Simulation summary

Task: estimate the DFT (PBEsol) result for BeZnSi2Sb3P [P1].
Answer: volume of the conventional unit cell 186.3 Å³ and number of atoms in the cell 8

Task: estimate the hybrid DFT (HSE06) result for Tb<sub>2</sub>TeS<sub>2</sub> [Pnma, no. 62].
Answer: volume of the conventional unit cell 486.4 Å³ and number of atoms in the cell 20

Q: What does hybrid DFT (HSE06) give for Y5SiS4 [I4/m]?
A: The volume of the conventional unit cell (20 atoms) is 435.3 Å³ and the volume per atom is 21.76 Å³.

Task: estimate the DFT (PBEsol) result for Cs2ZnGeSe4 [P4/nbm].
Answer: volume of the conventional unit cell 482.3 Å³, number of atoms in the cell 16 and volume per atom 30.14 Å³